First-principles data

r²SCAN gives Zn2Pd3Sc4 (C2/m) a bulk modulus of 92 GPa.